Computed values

| compound | space group | theory | volume of the conventional unit cell [Å³] | number of atoms in the cell |
|---|---|---|---|---|
| C | Fd-3m | optB88-vdW | 46.88 | 8 |